* Ag2TiCl6 (R-3): PET-MAD-S 1.6+D3(BJ) (machine-learned potential) lowest optical phonon at the zone centre (negative if imaginary) 44.41 cm⁻¹